DFT results

r2SCAN meta-GGA gives Zr3Ni2Si3 (space group Cmcm) a hull distance of 0.0 meV per atom, a cohesive energy of 6.00 eV atom⁻¹, a density of states at the Fermi level of 0.43 per eV per atom, a γ_bare of 8.16 mJ/(mol K²) and a mass density of 6.34 g cm⁻³.
r2SCAN meta-GGA predicts that gold arsenide (AuAs3) (space group No. 25) has a hull distance of 120 meV per atom, a cohesive energy of 2.92 eV atom⁻¹, a density of states at the Fermi level of 0.31 per eV per atom, a γ_bare of 2.96 mJ/(mol K²), a mass density of 8.76 g cm⁻³ and a ΔH_f (incl. SOC) of 0.087 eV atom⁻¹.
r2SCAN meta-GGA predicts that V6RhSi (space group Pm-3) has a hull distance of 23 meV per atom, a cohesive energy of 5.18 eV atom⁻¹, a density of states at the Fermi level of 1.14 per eV per atom, a γ_bare of 21.52 mJ/(mol K²) and a mass density of 6.93 g cm⁻³.
r2SCAN meta-GGA predicts that lithium palladium platinum hydride (Li2PdPtH6) (space group No. 148) has a hull distance of 25 meV per atom, a cohesive energy of 3.05 eV atom⁻¹, a density of states at the Fermi level of 0.11 per eV per atom, a γ_bare of 2.6 mJ/(mol K²), a mass density of 6.22 g cm⁻³ and a ΔH_f (incl. SOC) of -0.354 eV atom⁻¹.
r2SCAN meta-GGA predicts that ordered LaMg0.5Zn1.5Pt2 (space group No. 115) has a hull distance of 40 meV per atom, a cohesive energy of 4.57 eV atom⁻¹, a density of states at the Fermi level of 0.41 per eV per atom, a γ_bare of 4.85 mJ/(mol K²), a mass density of 10.86 g cm⁻³ and a ΔH_f (incl. SOC) of -0.872 eV atom⁻¹.
r2SCAN meta-GGA predicts that the Hf-Ni-Ru-Ga compound HfNiRuGa (space group No. 216) has a hull distance of 86 meV per atom, a cohesive energy of 5.59 eV atom⁻¹, a density of states at the Fermi level of 0.58 per eV per atom, a γ_bare of 5.52 mJ/(mol K²), a mass density of 11.63 g cm⁻³ and a ΔH_f (incl. SOC) of -0.557 eV atom⁻¹.
r2SCAN meta-GGA predicts that the Ca-Rh-Pd-In compound CaRhPd2In4 (space group No. 166) has a hull distance of 97 meV per atom, a cohesive energy of 3.70 eV atom⁻¹, a density of states at the Fermi level of 0.42 per eV per atom, a γ_bare of 7.84 mJ/(mol K²) and a mass density of 7.98 g cm⁻³.
r2SCAN meta-GGA predicts that Y3SiO (space group No. 62) has a hull distance of 76 meV per atom, a cohesive energy of 5.61 eV atom⁻¹, a density of states at the Fermi level of 0.29 per eV per atom, a γ_bare of 3.45 mJ/(mol K²) and a mass density of 4.96 g cm⁻³.
r2SCAN meta-GGA predicts that the Ca-Pd-Ga compound CaPd4Ga6 (space group No. 187) has a hull distance of 54 meV per atom, a cohesive energy of 3.83 eV atom⁻¹, a density of states at the Fermi level of 0.31 per eV per atom, a γ_bare of 8.0 mJ/(mol K²) and a mass density of 7.86 g cm⁻³.
r2SCAN meta-GGA predicts that strontium lanthanum rhodium oxide (SrLaRh2O6) (space group No. 44) has a hull distance of 15 meV per atom, a cohesive energy of 5.47 eV atom⁻¹, a density of states at the Fermi level of 0.39 per eV per atom, a γ_bare of 9.3 mJ/(mol K²) and a mass density of 7.14 g cm⁻³.
r2SCAN meta-GGA gives the Dy-Ru-Zn compound DyRu2Zn20 (space group No. 227) a hull distance of 7 meV per atom, a density of states at the Fermi level of 0.30 per eV per atom, a γ_bare of 16.3 mJ/(mol K²) and a mass density of 8.00 g cm⁻³.
r2SCAN meta-GGA gives the Ti-Co-Al compound TiCo4Al5 (space group No. 123) a hull distance of 24 meV per atom, a cohesive energy of 4.66 eV atom⁻¹, a density of states at the Fermi level of 0.43 per eV per atom, a γ_bare of 10.2 mJ/(mol K²) and a mass density of 5.66 g cm⁻³.
r2SCAN meta-GGA predicts that the La-Sc-Pt compound LaScPt2 (space group No. 166) has a hull distance of 84 meV per atom, a cohesive energy of 6.04 eV atom⁻¹, a density of states at the Fermi level of 0.63 per eV per atom, a γ_bare of 5.96 mJ/(mol K²), a mass density of 10.63 g cm⁻³ and a ΔH_f (incl. SOC) of -1.183 eV atom⁻¹.
r2SCAN meta-GGA predicts that Mg14HfAl (space group Amm2) has a hull distance of 85 meV per atom, a cohesive energy of 2.09 eV atom⁻¹, a density of states at the Fermi level of 0.45 per eV per atom, a γ_bare of 16.8 mJ/(mol K²), a mass density of 2.60 g cm⁻³ and a ΔH_f (incl. SOC) of 0.025 eV atom⁻¹.
r2SCAN meta-GGA gives the Ti-Mo-Rh compound Ti2MoRh (space group No. 123) a hull distance of 16 meV per atom, a cohesive energy of 5.66 eV atom⁻¹, a density of states at the Fermi level of 0.61 per eV per atom, a γ_bare of 5.76 mJ/(mol K²) and a mass density of 8.13 g cm⁻³.
r2SCAN+rVV10 predicts that Pa2ZrSe6 (space group C2/m) has a hull distance of 91 meV per atom, a cohesive energy of 5.51 eV atom⁻¹, a density of states at the Fermi level of 0.19 per eV per atom, a γ_bare of 3.96 mJ/(mol K²) and a mass density of 6.35 g cm⁻³.
r2SCAN+rVV10 predicts that francium thallium bromide (Fr2TlBr4) (space group No. 139) has a hull distance of 31 meV per atom, a density of states at the Fermi level of 0.13 per eV per atom, a γ_bare of 2.10 mJ/(mol K²), a mass density of 5.46 g cm⁻³ and a ΔH_f (incl. SOC) of -1.435 eV atom⁻¹.
r2SCAN meta-GGA predicts that the Hf-Nb-Ru compound HfNbRu2 (space group No. 225) has a hull distance of 62 meV per atom, a cohesive energy of 6.87 eV atom⁻¹, a density of states at the Fermi level of 0.78 per eV per atom, a γ_bare of 7.36 mJ/(mol K²), a mass density of 12.07 g cm⁻³ and a ΔH_f (incl. SOC) of -0.531 eV atom⁻¹.
r2SCAN meta-GGA predicts that Mn4Pd5Pt4 (space group I4/m) has a hull distance of 29 meV per atom, a cohesive energy of 4.79 eV atom⁻¹, a density of states at the Fermi level of 0.59 per eV per atom, a γ_bare of 18.2 mJ/(mol K²), a mass density of 13.16 g cm⁻³ and a ΔH_f (incl. SOC) of -0.454 eV atom⁻¹.
r2SCAN meta-GGA gives the Pd-Au compound Pd2Au (space group No. 139) a hull distance of 23 meV per atom, a cohesive energy of 3.93 eV atom⁻¹, a density of states at the Fermi level of 1.20 per eV per atom, a γ_bare of 8.49 mJ/(mol K²), a mass density of 14.39 g cm⁻³ and a ΔH_f (incl. SOC) of -0.061 eV atom⁻¹.
r2SCAN meta-GGA predicts that colusite Cu13Ge3MoS16 has a hull distance of 0.0 meV per atom, a cohesive energy of 3.94 eV atom⁻¹, a density of states at the Fermi level of 0.30 per eV per atom, a γ_bare of 23.1 mJ/(mol K²) and a mass density of 4.68 g cm⁻³.
r2SCAN meta-GGA predicts that the Ba-Cu-In compound BaCu2In3 (space group No. 191) has a hull distance of 112 meV per atom, a cohesive energy of 3.10 eV atom⁻¹, a density of states at the Fermi level of 0.35 per eV per atom, a γ_bare of 5.04 mJ/(mol K²) and a mass density of 7.28 g cm⁻³.
r2SCAN meta-GGA predicts that magnesium manganese ruthenium carbide (MgMnRu2C) (space group No. 123) has a hull distance of 42 meV per atom, a cohesive energy of 5.08 eV atom⁻¹, a density of states at the Fermi level of 0.59 per eV per atom, a γ_bare of 7.00 mJ/(mol K²) and a mass density of 7.51 g cm⁻³.
r2SCAN meta-GGA predicts that SrCaCuAu (space group Amm2) has a hull distance of 40 meV per atom, a cohesive energy of 3.25 eV atom⁻¹, a density of states at the Fermi level of 0.59 per eV per atom, a γ_bare of 5.52 mJ/(mol K²), a mass density of 6.04 g cm⁻³ and a ΔH_f (incl. SOC) of -0.462 eV atom⁻¹.
r2SCAN+rVV10 predicts that K6HgO2 (space group P-31m) has a hull distance of 74 meV per atom, a cohesive energy of 2.12 eV atom⁻¹, a density of states at the Fermi level of 0.36 per eV per atom, a γ_bare of 7.56 mJ/(mol K²), a mass density of 2.43 g cm⁻³ and a ΔH_f (incl. SOC) of -0.801 eV atom⁻¹.
r2SCAN meta-GGA gives LaCoRh2B (space group P4/mmm) a hull distance of 118 meV per atom, a cohesive energy of 5.64 eV atom⁻¹, a density of states at the Fermi level of 0.28 per eV per atom, a γ_bare of 3.35 mJ/(mol K²) and a mass density of 9.25 g cm⁻³.
r2SCAN meta-GGA predicts that the Sr-Ga compound Sr2Ga3 (space group No. 63) has a hull distance of 9 meV per atom, a cohesive energy of 2.97 eV atom⁻¹, a density of states at the Fermi level of 0.51 per eV per atom, a γ_bare of 6.00 mJ/(mol K²) and a mass density of 4.58 g cm⁻³.
r2SCAN meta-GGA gives the Ca-Ag-In compound Ca2AgIn (space group No. 51) a hull distance of 19 meV per atom, a cohesive energy of 2.79 eV atom⁻¹, a density of states at the Fermi level of 0.57 per eV per atom, a γ_bare of 5.40 mJ/(mol K²) and a mass density of 4.72 g cm⁻³.
r2SCAN meta-GGA gives Sc12Ni6Sn (space group Im-3) a hull distance of 10 meV per atom, a cohesive energy of 4.60 eV atom⁻¹, a density of states at the Fermi level of 1.07 per eV per atom, a γ_bare of 48.1 mJ/(mol K²), a mass density of 4.57 g cm⁻³ and a ΔH_f (incl. SOC) of -0.419 eV atom⁻¹.
r2SCAN+rVV10 gives the In-Sn-Bi compound In6SnBi4 (space group No. 187) a hull distance of 139 meV per atom, a cohesive energy of 2.57 eV atom⁻¹, a density of states at the Fermi level of 0.44 per eV per atom, a γ_bare of 11.3 mJ/(mol K²), a mass density of 8.46 g cm⁻³ and a ΔH_f (incl. SOC) of 0.100 eV atom⁻¹.
r2SCAN meta-GGA predicts that yttrium scandium molybdenum carbide (YScMo2C3) (space group No. 8) has a hull distance of 60 meV per atom, a cohesive energy of 6.46 eV atom⁻¹, a density of states at the Fermi level of 0.32 per eV per atom, a γ_bare of 5.25 mJ/(mol K²) and a mass density of 6.12 g cm⁻³.
r2SCAN meta-GGA gives the Ti-Pt-Au compound Ti2PtAu (space group No. 123) a hull distance of 42 meV per atom, a cohesive energy of 5.32 eV atom⁻¹, a density of states at the Fermi level of 0.72 per eV per atom, a γ_bare of 6.76 mJ/(mol K²), a mass density of 12.58 g cm⁻³ and a ΔH_f (incl. SOC) of -0.717 eV atom⁻¹.